Crystal  Space group  Functional  Remark  ΔE$_{f}$ [eV atom⁻¹]
Ba2Cu2Si  R-3m  r2SCAN+rVV10  -  -0.21
BaSr2Zn4  Immm  DFT (LDA)  doubtful: it includes the strain energy of another functional's geometry  -0.04